Computed values

Within HSE06+SOC, holes in triclinic ZnC8O4F4·4H2O in P-1 (remark: The holes are so heavy that they may hop rather than move in bands, which the calculation assumes) is found to have a Seebeck coefficient α for a doping density of 1e+18/cm³ at 600 K of 766 μV K⁻¹, a Seebeck coefficient α for a doping density of 1e+19/cm³ at 600 K of 568 μV K⁻¹, a Seebeck coefficient α for a doping density of 1e+20/cm³ at 600 K of 368 μV K⁻¹ and a Seebeck coefficient α for a doping density of 1e+21/cm³ at 600 K of 160 μV K⁻¹.
Within r2SCAN+SOC, electron carriers in orthorhombic niobium rhodium germanide NbRhGe in Pnma (remark: The undoped crystal's own electrons and holes change the coefficient by 10 μV/K or more up to 10²¹ per cm³ at 300 K, up to 10²¹ at 600 K and up to 10²¹ at 900 K, and the second set's often at heavier doping and lower temperature too. Those values, of which some even have their sign reversed, hang on the overlap, and on giving electrons and holes the same relaxation time. HSE06 gives these bands no gap) is found to have a Seebeck coefficient α for a doping density of 1e+18/cm³ at 600 K of 15 μV K⁻¹, a Seebeck coefficient α for a doping density of 1e+19/cm³ at 600 K of 15 μV K⁻¹, a Seebeck coefficient α for a doping density of 1e+20/cm³ at 600 K of 13 μV K⁻¹ and a Seebeck coefficient α for a doping density of 1e+21/cm³ at 600 K of -12 μV K⁻¹.
Electron carriers in hexagonal N2SeZr2 in P6_3/mmc was studied in HSE06+SOC, where its Seebeck coefficient α for a doping density of 1e+18/cm³ at 600 K equals -532 μV K⁻¹, its Seebeck coefficient α for a doping density of 1e+19/cm³ at 600 K equals -335 μV K⁻¹, its Seebeck coefficient α for a doping density of 1e+20/cm³ at 600 K equals -152 μV K⁻¹ and its Seebeck coefficient α for a doping density of 1e+21/cm³ at 600 K equals -46 μV K⁻¹.
Electron carriers in tetragonal barium strontium zinc fluoride BaSrZn2F8 in I-4 was studied in r2SCAN+SOC, where its Seebeck coefficient α for a doping density of 1e+18/cm³ at 600 K equals -509 μV K⁻¹, its Seebeck coefficient α for a doping density of 1e+19/cm³ at 600 K equals -313 μV K⁻¹ and its Seebeck coefficient α for a doping density of 1e+20/cm³ at 600 K equals -136 μV K⁻¹.